Calculations on monoclinic Pd2ScYSb2 (space group Pm) with DFT-r2SCAN yield an energy above hull of 11 meV/atom, a cohesive energy of 4.75 eV/atom, a density of 7.26 g/cm³ and a formation energy with spin-orbit coupling of -1.178 eV/atom.

Calculations on ZrAs2O7 (space group Pnnm) with DFT-r2SCAN yield a volume of 17.9 Å³ per atom.

With r2SCAN+rVV10, we obtain for a face-centered cubic Au(111)/orthorhombic PbBr2(100) stack, fit 4 a shortest distance across of 2.76 Å and an interface dipole of -0.156 eV.

Calculations on TiNi5Cu2 (space group I4/mmm) with MACE-MPA-0 (machine-learned potential) yield a volume of 11.7 Å³ per atom.

Calculations on C25H25BrO5 (space group P1) with r2SCAN+rVV10 yield an elastic constant (C24) of 2.0 GPa, an elastic constant (C25) of 0.4 GPa, an elastic constant (C26) of -0.5 GPa, an elastic constant (C34) of 1.6 GPa, an elastic constant (C35) of -0.9 GPa and an elastic constant (C36) of -0.7 GPa.

Calculations on orthorhombic Cu2PdCaSi (space group Imm2) with DFT-r2SCAN yield a bulk modulus of 98 GPa.

With DFT-r2SCAN, we obtain for rhombohedral ZnIrNiSr (space group R3m) a calculated band gap of 0.00 eV.

Calculations on monoclinic CuCsTeS7 (space group P2_1) with DFT-PBEsol yield a bulk modulus of 7 GPa.